Calculated properties

According to HSE, MgCuHfO4 [Imma, no. 74] (remark: another spin order may be lower) has a total spin moment per formula unit of 1.00 μB. According to PBE+U, CsCo2NbO6 [Pmn21, no. 31] has a M_tot per f.u. of 0.00 Bohr magnetons.